Simulation summary

rock salt magnesium oxide, Li<sub>Mg</sub>-V<sub>Mg</sub> / HSE06 (remark: shallow levels aren't counted) / lowest stable charge state q<sub>min</sub> -3 e
β-silicon nitride, Al<sub>Si</sub>-Ge<sub>Si</sub> / HSE06 (remark: Al_Si–Ge_Si(-3) has rearranged away from the named sites; some electrons of Al_Si–Ge_Si(-3) may be the host's own; shallow levels aren't counted) / lowest stable charge state q<sub>min</sub> -3 e
wurtzite aluminum nitride (space group #186), Ge<sub>Al</sub>-N<sub>i</sub> / HSE06 (remark: the host may rearrange around Ge_Al–N_i(-4); Ge_Al–N_i(-4) may not be converged; shallow levels aren't counted) / lowest stable charge state q<sub>min</sub> -4 e
bixbyite In2O3 (space group Ia-3), Be on In's site / HSE06 (remark: shallow levels aren't counted) / lowest stable charge state q<sub>min</sub> -1 e
cuprous oxide (space group #224), Mg<sub>Cu</sub>-Mg<sub>Cu</sub> / HSE06 (remark: the host may rearrange around Mg_Cu–Mg_Cu(0); shallow levels aren't counted) / lowest stable charge state q<sub>min</sub> 0 e
alpha-gallium nitride, Be<sub>Ga</sub>-Ca<sub>Ga</sub> / HSE06 (remark: shallow levels aren't counted) / lowest stable charge state q<sub>min</sub> -2 e
bixbyite yttrium oxide, Ca<sub>Y</sub>-N<sub>O</sub> / HSE06 (remark: shallow levels aren't counted) / lowest stable charge state q<sub>min</sub> -2 e
rutile tin dioxide (space group #136), Zn<sub>Sn</sub>-Zn<sub>Sn</sub> / HSE06 (remark: Zn_Sn–Zn_Sn(-4) may not be converged; shallow levels aren't counted) / lowest stable charge state q<sub>min</sub> -4 e
IGZO (space group #10), N<sub>O</sub>-N<sub>O</sub>, compositionally ordered alloy / HSE06 (remark: shallow levels aren't counted) / lowest stable charge state q<sub>min</sub> -2 e
monoclinic HfO2 (space group P21/c), Y on Hf's site next to interstitial F / HSE06 (remark: Y_Hf–F_i can rearrange into a lower defect; shallow levels aren't counted) / lowest stable charge state q<sub>min</sub> -2 e
cubic scandium oxide (space group #206), V<sub>Sc</sub>-H<sub>i</sub> / HSE06 (remark: shallow levels aren't counted) / lowest stable charge state q<sub>min</sub> -4 e
α-alumina, N<sub>O</sub>-H<sub>i</sub> / HSE06 (remark: shallow levels aren't counted) / lowest stable charge state q<sub>min</sub> -2 e